Computed values

r²SCAN gives Ba4AlNbO8 (space group P21/c) an E_hull of 0.0 meV atom⁻¹, a cohesive energy of the solid of 6.07 eV/atom and a density of 5.72 g/cm³. r²SCAN gives MgTeF6 (space group R-3) an E_hull of 101 meV atom⁻¹, a cohesive energy of the solid of 3.89 eV/atom, a density of 3.86 g/cm³ and a formation enthalpy with spin-orbit coupling of -2.721 eV/atom.